HgMgSe₂ (Pna2₁, orthorhombic) was studied in r2SCAN+rVV10, where its m_e* (DOS) equals 0.15 m_0, its N_c at 300 K equals 1.4e+18 per cm³, its energy offset of the second conduction band from the first equals 1.04 eV, its m_h* equals 1.4 m_0, its valence-band density-of-states effective mass equals 1.7 m_0 and its effective density of states at the valence band edge at 300 K equals 5.8e+19 per cm³. Within r2SCAN with HSE06 band edges, a Pb₃Ni/amorphous alumina gate stack (remark: a learned potential made the glass; doubtful) is found to have a barrier height Φ_Bp of 4.258 eV. Within r2SCAN, Sr2Pd3AgSb4 (P-4m2) (remark: metallic, and in good metals electrons carry most of the heat) is found to have a ratio of bulk modulus to shear modulus of 3.42, a compressional wave velocity of 3.76 km/s, a shear sound velocity of 1.73 km/s, an average sound velocity of 1.94 km/s, a Debye temperature θ_D of 201 K and a minimum lattice thermal conductivity of 0.48 W/(m K). smithsonite (ZnCO3) (R-3c) was studied in r2SCAN, where its energy separation between the two highest valence bands equals 0.37 eV. Within r2SCAN, KCON₅ (P2₁/c, monoclinic) is found to have a m_e* of 8.10 m_0. Within HSE06, GaInCr₄N₂ (P-6m2, hexagonal) is found to have a calculated energy gap of 0.00 eV. tetragonal strontium disulfide (112) with a cubic copper(I) iodide (110) overlayer was studied in r2SCAN+rVV10, where its ideal work of separation (W_sep) equals 0.883 J/m2, its minimum interfacial distance equals 2.23 angstrom and its interface dipole equals 1.07 eV. Mobile electrons in GeSeS (Pmm2, orthorhombic) was studied in r2SCAN + spin-orbit coupling (remark: The undoped crystal's own electrons and holes change the coefficient by 10 μV/K or more up to 10¹⁹ per cm³ at 600 K and up to 10¹⁹ at 900 K, and the second set's often at heavier doping and lower temperature too. Those values hang on the gap, and on giving electrons and holes the same relaxation time. r2SCAN usually makes a gap too narrow. HSE06 gives these bands a gap of 0.92 eV), where its 300 K Seebeck coefficient when doped to 1e+18 carriers per cubic centimeter equals -352 uV/K, its 300 K Seebeck coefficient when doped to 1e+19 carriers per cubic centimeter equals -176 uV/K, its 300 K Seebeck coefficient when doped to 1e+20 carriers per cubic centimeter equals -82 uV/K and its 300 K Seebeck coefficient when doped to 1e+21 carriers per cubic centimeter equals -31 uV/K. RhNi₁₄Ge (Amm2, orthorhombic) was studied in r2SCAN, where its distance between nearest nickel atoms equals 2.45 angstrom and its NN Rh–Ge separation equals 2.48 angstrom. C₆H₆N₂O (P2₁/c, monoclinic) was studied in HSE06, where its calculated minimum direct energy gap equals 4.62 eV and its calculated energy gap including spin-orbit interaction equals 4.62 eV. Within r2SCAN, ZnCd₄O₅ (R3m, rhombohedral) (at a temperature of 300 K) is found to have a cubic force at classical thermal amplitudes (% of harmonic) of 25, a four-phonon scattering as a percentage of all scattering of heat-carrying phonons of 19 and a percent of lattice heat conduction due to interband phonon tunneling of 3. Holes in ZrBaN₂ (P4/nmm, tetragonal) was studied in HSE06 + spin-orbit coupling, where its peak τ-scaled power factor σS²/τ at 300 K under the constraint abs(S) ≥ 100 μV K⁻¹ equals 20 ×10¹⁰ W/(m K² s). The Mössbauer hyperfine parameters of 99Ru in Bi₂RuHf₆ (P-62m, hexagonal) was studied in r2SCAN, where its Ru isomer shift relative to Ru metal equals 0.28 mm/s, its quadrupolar coupling constant at the Ru nucleus equals 1.36 mm/s, its V_zz(Ru) equals 17.5 ×10²¹ V/m² and its asymmetry parameter of the electric field gradient at Ru equals 0.00. Within r2SCAN, a (111)-oriented NaCl-type thulium monoarsenide surface (terminated by half a layer of Tm over As) is found to have a specific surface energy of 1.94 J/m2. Within r2SCAN, a (100)-oriented Cr3Si-type Nb₃Si surface (terminated by half a layer of Nb over Nb₂Si) is found to have an outward displacement of the outermost Nb atoms relative to the slab centre of -0.08 angstrom. BiAgSrSe₃ (P2₁/m, monoclinic) was studied in r2SCAN+rVV10, where its mean vibrational wavenumber of the Ag sublattice equals 82 cm-1, its mean vibrational wavenumber of the Sr sublattice equals 100 cm-1, its mean vibrational wavenumber of the Bi sublattice equals 73 cm-1 and its mean vibrational wavenumber of the Se sublattice equals 122 cm-1. Sc₄NiCaO₈ (R3m, rhombohedral) was studied in r2SCAN+U, where its occupation n_3d per Ni atom equals 8.2, its occupied Ni 3d band centre relative to the VBM equals -2.29 eV, its occupation n_3d per Sc atom equals 1.2, its occupied Sc 3d band centre relative to the VBM equals -2.63 eV, its occupation n_2p per O atom equals 5.1 and its occupied O 2p band centre relative to the VBM equals -2.11 eV. Ru₄YP₂ (P4₂/mnm, tetragonal) was studied in r2SCAN, where its avg. Bader vol. (Y) equals 14.0 Å3, its avg. Bader vol. (Ru) equals 15.1 Å3 and its avg. Bader vol. (P) equals 14.8 Å3. HfCuIn (P-62m) (+1.5% biaxial strain in the (0001) plane) was studied in PBEsol, where its V/N equals 17.8 Å3/atom. Within PBEsol, ZnGePAs (Cm) is found to have a V/N of 21.1 Å3/atom. Within r2SCAN+rVV10 with HSE06 band edges, perovskite neodymium scandate (101) deposited on tetragonal barium tritelluride (001) (remark: 4f levels left out) is found to have a valence-band edge of the film above that of the substrate of -1.75 eV and a conduction-band edge of the film above that of the substrate of 2.98 eV. Within MS-B86bl, GaRuMn₂ (P4/mmm, tetragonal) (remark: not the ground state) is found to have a net spin moment of 1.40 Bohr magnetons per atom. Experiment gives GaRuMn2 (C1b, F-43m) a saturation moment per atom of 0.1 μB (cubic film). Ga₂SrB₂O₇ (Cmcm, orthorhombic) was studied in r2SCAN+rVV10, where its E_f equals -2.61 eV per atom. Zn₃Pd₈As₂ (Cmmm, orthorhombic) was studied in r2SCAN, where its imaginary part of the dielectric constant due to interband transitions at 3 eV equals 12 and its imaginary part of the dielectric constant due to interband transitions at 5 eV equals 5.6.